Mg2Pd4Ga3 (space group C2/m) was studied in r2SCAN, where its width of hyperbolic range equals 0.00 eV and its mean interband ε2 from 800 to 2500 nm equals 32.